Simulation summary

MnAmS3 (space group Pnma)
functional: DFT-r2SCAN
magnitude of ms(Mn) with SOC: 3.65 Bohr magnetons
magnitude of ms(Am) with SOC: 5.91 Bohr magnetons
magnitude of ms(S) with SOC: 0.12 Bohr magnetons
net spin moment with SOC: 9.84 μB per formula unit

Bi3SeBr7 (space group P3m1)
functional: r2SCAN shifted to the HSE06 gap with spin–orbit coupling
calculated E_onset − Eg: 0.14 eV
direct absorption onset at α = 10 μm⁻¹: 2.47 eV
absorption coefficient at 589 nm from direct transitions: 0.00 per μm
ideal PCE at 0.5 μm absorber thickness (direct transitions only): 15.6 %

RbInHfF6 (space group P-31c)
functional: DFT-r2SCAN
magnitude of e²qQ/h at the In site: 65.2 MHz
highest ν_NQR(In): 10.9 MHz
electric field gradient Vzz at Hf: 6.36 ×10²¹ V/m²
EFG asymmetry parameter η at the Hf site: 0.00
magnitude of e²qQ/h at the Hf site: 518 MHz
highest ν_NQR(Hf): 111 MHz

Fe6CoAu2 (space group I4/mmm)
functional: DFT-r2SCAN
total magnetic moment per atom: 2.08 μ_B/atom